Computed values

r2SCAN on a learned potential's paths run on ilmenite-type ZnTiO3 (space group R-3), O vacancy hopping, ion charge: -2, path: the easiest that leads in all three directions finished: energy barrier for 3D migration = 1.33 eV
r2SCAN on a learned potential's paths run on benitoite-type KCaP3O9, K vacancy hopping, ion charge: 1, path: the easiest that leads in all three directions finished: energy barrier for 3D migration = 1.16 eV
r2SCAN+U on a learned potential's paths run on AlWO4 (space group Cmmm), Al vacancy hopping, ion charge: 3, path: the easiest that leads in all three directions finished: energy barrier for 3D migration = 2.31 eV
r2SCAN+rVV10 on a learned potential's paths run on BaTbAgTe3 (space group Cmcm), migration of the Ag interstitial, ion charge: 1, path: the easiest that leads in all three directions finished: energy barrier for 3D migration = 1.25 eV
r2SCAN on a learned potential's paths run on LaMg2Ni9 (space group R-3m), Ni migration by the interstitial mechanism, path: the easiest that leads in all three directions finished: energy barrier for 3D migration = 1.32 eV